First-principles data

At the r2SCAN+rVV10 level, amorphous Nb63Ta37 oxide (remark: a learned potential made the glass) shows a phonon contribution to the entropy at 300 K of 2.43 k_B per atom and a zero-point vibrational energy of 71.4 meV atom⁻¹.